First-principles data

Compound	Symmetry	Method	Result
Ga₃Al₂BAs₆	P3m1	GFN1-xTB (tight binding)	conventional cell volume 256.5 Å³; number of formula units Z 1; volume per atom 21.37 Å³
zinc indium selenide ZnIn₂Se₄	P4̄2m	hybrid DFT (HSE06)	conventional cell volume (7 atoms) 193.0 Å³; volume per atom 27.58 Å³
Ta₂Nb₂SiP₇	P1	DFT-PBEsol	conventional cell volume (12 atoms) 188.3 Å³
Fr-Na-In-Bi compound FrNaIn₂Bi₂	P3̄m1	r2SCAN+rVV10	conventional cell volume (Z = 1) 217.8 Å³; volume per atom 36.30 Å³
Bi-Sn compound BiSn	Fm3̄m	PET-OMAD-S (machine-learned potential)	conventional cell volume (Z = 4) 245.1 Å³; volume per atom 30.64 Å³
ZnGa₂SiAs₄	P4̄2m	DFT (r2SCAN)	conventional cell volume 176.6 Å³; number of formula units Z 1; volume per atom 22.08 Å³
Hg3Te2Cl2	I213	r2SCAN+rVV10	conventional cell volume (Z = 4) 807.5 Å³
Ta₃Si₃C₅	Cm	DFT-PBEsol	conventional cell volume (22 atoms) 230.7 Å³